First-principles data

r2SCAN run on LiLa2Ni4Si3 (P-4m2) finished: first-neighbor distance r(Ni–Si) = 2.36 Å, first-neighbor distance r(Li–Ni) = 2.41 Å, first-neighbor distance r(La–Ni) = 3.11 Å
r2SCAN run on Na2Ni3Se4 (Fmmm) finished: first-neighbor distance r(Ni–Se) = 2.30 Å, first-neighbor distance r(Na–Se) = 3.24 Å
r2SCAN run on Sc6FeAg2 (Amm2) finished: first-neighbor distance r(Sc–Fe) = 2.62 Å, first-neighbor distance r(Sc–Ag) = 2.88 Å
r2SCAN run on costibite CoSbS (Pmn21) finished: first-neighbor distance r(Co–S) = 2.29 Å, first-neighbor distance r(Co–Sb) = 2.47 Å
r²SCAN+rVV10 run on Cs3SrSn2Br9 (P-3m1) finished: first-neighbor distance r(Sn–Br) = 2.89 Å, first-neighbor distance r(Sr–Br) = 2.96 Å, first-neighbor distance r(Cs–Br) = 4.11 Å
r2SCAN run on CaCu3O4 (Cmmm) finished: first-neighbor distance r(Cu–O) = 1.92 Å, first-neighbor distance r(Ca–O) = 2.50 Å
r2SCAN run on BaPbSi2O6 (Cmcm) finished: first-neighbor distance r(Si–O) = 1.61 Å, first-neighbor distance r(Pb–O) = 2.33 Å, first-neighbor distance r(Ba–O) = 2.85 Å
r2SCAN run on YMgZn3 (Cmcm) finished: d_NN(Zn–Zn) = 2.53 Å, first-neighbor distance r(Mg–Zn) = 2.81 Å, first-neighbor distance r(Y–Zn) = 3.06 Å
r2SCAN run on CaCu8As4 (I4/m) finished: first-neighbor distance r(Cu–As) = 2.44 Å, d_NN(Cu–Cu) = 2.45 Å, first-neighbor distance r(Ca–As) = 3.21 Å
r2SCAN run on La2YPt2AgIn3 (Amm2) finished: first-neighbor distance r(Ag–In) = 2.82 Å, first-neighbor distance r(Pt–In) = 2.90 Å, first-neighbor distance r(Y–Pt) = 3.06 Å, first-neighbor distance r(La–Pt) = 3.10 Å
r2SCAN run on Ca2RhTaO6 (P21/c) finished: first-neighbor distance r(Ta–O) = 1.98 Å, first-neighbor distance r(Rh–O) = 2.04 Å, first-neighbor distance r(Ca–O) = 2.32 Å
r²SCAN+U+rVV10 run on NaMnIBr2 (P21/m) finished: first-neighbor distance r(Mn–Br) = 2.61 Å, first-neighbor distance r(Na–Br) = 2.83 Å, first-neighbor distance r(Mn–I) = 2.97 Å
r2SCAN run on Co5Pd (C2/m) finished: d_NN(Co–Co) = 2.45 Å, first-neighbor distance r(Co–Pd) = 2.56 Å
r2SCAN run on ordered Ba0.5Sr0.5Si2O2N2 (P1) finished: first-neighbor distance r(Si–O) = 1.61 Å, first-neighbor distance r(Si–N) = 1.73 Å, first-neighbor distance r(Sr–O) = 2.51 Å, first-neighbor distance r(Ba–O) = 2.59 Å
r2SCAN run on ordered Ba0.375Sr0.25Ca0.375 (Immm) finished: first-neighbor distance r(Sr–Ca) = 4.03 Å, first-neighbor distance r(Ba–Ca) = 4.12 Å
r2SCAN run on Ca2Pt2Sb (C2/c) finished: d_NN(Pt–Pt) = 2.67 Å, first-neighbor distance r(Pt–Sb) = 2.68 Å, first-neighbor distance r(Ca–Pt) = 3.01 Å